Simulation summary

According to r2SCAN meta-GGA, CuGa2Lu [Cmcm, orthorhombic] has an imaginary dielectric function ε_2 (interband only) at 0.5 eV of 23, an imaginary dielectric function ε_2 (interband only) at 0.75 eV of 16, an imaginary dielectric function ε_2 (interband only) at 1 eV of 34, an imaginary dielectric function ε_2 (interband only) at 1.25 eV of 30, an imaginary dielectric function ε_2 (interband only) at 1.5 eV of 25 and an imaginary dielectric function ε_2 (interband only) at 2 eV of 26.
At the r2SCAN meta-GGA level, AgGa6La [P4/mmm, tetragonal] shows an imaginary dielectric function ε_2 (interband only) at 0.5 eV of 144, an imaginary dielectric function ε_2 (interband only) at 0.75 eV of 75, an imaginary dielectric function ε_2 (interband only) at 1 eV of 34, an imaginary dielectric function ε_2 (interband only) at 1.25 eV of 30, an imaginary dielectric function ε_2 (interband only) at 1.5 eV of 24 and an imaginary dielectric function ε_2 (interband only) at 2 eV of 21.